PBE+D3 gives Zn3Mg4O7 [C2/m] (C2/m order with 48% unlike pairs) (remark: doubtful: it includes the strain energy of another functional's geometry) an energy relative to the Cm order of 0.552 meV/atom.